AM05 predicts that HfTaNb (I4mm) has a unit cell volume (6 atoms) of 113.0 Å³ and a volume per atom of 18.84 Å³.
PBEsol predicts that Hg2Zn5S7 (R3m) has a unit cell volume (hexagonal axes) of 875.1 Å³ and a number of atoms in the cell of 42.
PBE+D3(BJ) gives CsRbAs2O4 (Pmc21) a unit cell volume of 333.9 Å³ and a number of formula units Z of 2.
HSE06 gives RhScNiO5 (P21/c) a unit cell volume of 631.0 Å³, a number of formula units Z of 8 and a volume per atom of 9.860 Å³.
HSE06 predicts that thortveitite-type Mn2As2O7 (remark: not the ground state) has a unit cell volume (22 atoms) of 280.2 Å³.
PET-OMat-S (machine-learned potential) gives Ni6TiSi (P4/mmm) a unit cell volume (8 atoms) of 89.46 Å³.
r2SCAN gives KCa(CO3)F (P-6m2) a unit cell volume of 99.61 Å³ and a number of atoms in the cell of 7.
r2SCAN gives PdFe4Zr (F-43m) a unit cell volume (Z = 4) of 333.1 Å³.